crystal  space group  case  method  remark  result  lab value
gallia (Ga2O3)  R3m, no. 160  -  r2SCAN  -  G 82.0 GPa; modulus of elasticity in tension 218 GPa; lateral contraction ratio ν 0.33; density 6.11 g/cm3; inverse volume compressibility 213 GPa; universal anisotropy index A^U 0.97  Ga2O3 (α, R-3c): density = 6.44 g/cm³ (X-ray density); Ga2O3 (β, C2/m): shear modulus = 88 GPa (single crystal), Young's modulus = 261 GPa (single crystal, thin suspended crystal, nanomechanical resonator), Poisson's ratio = 0.295 (298 K, Voigt average of measured single-crystal stiffnesses), bulk modulus = 202 GPa
NbRhGe  F-43m  Sb on Ge's site  HSE06  further charges may be stable  (+1/0) charge transition level above the VBM 1.34 eV; (+1/0) charge transition level below the CBM 0.00 eV  -
Ti2CO  P4/mmm, no. 123  -  r²SCAN+rVV10  -  ΔHf -1.94 eV atom⁻¹  -
La3IrIn  P21/m  -  r2SCAN  -  worst-axis resistivity scaling figure of merit ρ0 × λ 35.2 ×10⁻¹⁶ Ω m²  -
Na2BaGeTe4  I-42m, no. 121  -  r²SCAN+rVV10 shifted to the HSE06 gap  -  static refractive index n(0) 2.68; electronic part of the relative permittivity (εel) 7.20; refractive index n (λ = 589 nm) 3.13; long-wavelength refractive-index anisotropy 0.013; Δn(589 nm) 0.042; direct absorption edge (α = 1 μm⁻¹) 1.85 eV  -
Tl6PuO12  R-3, no. 148  -  r2SCAN  -  plasma frequency 1.89 eV; root-mean-square Fermi velocity 4.85 ×10⁵ m/s; ρλ 68.2 ×10⁻¹⁶ Ω m²; smallest principal plasma frequency 1.60 eV; largest principal plasma frequency 2.02 eV; ρλ product along the best axis 62.1 ×10⁻¹⁶ Ω m²  -
Ti2In5  P4/mbm, no. 127  (110) facet, 2 In (out of TiIn2) termination above Ti (out of TiIn2) and 2 In  r2SCAN  -  γ_surf 1.08 J m⁻²  -
TiTaCrMn  F-43m, no. 216  -  r2SCAN  -  volume-normalised absorption cross-section of a small spherical particle in water over 400–700 nm 8.0 μm²/μm³; volume-normalised absorption cross-section of a small spherical particle in water over 700–1350 nm 6.2 μm²/μm³  -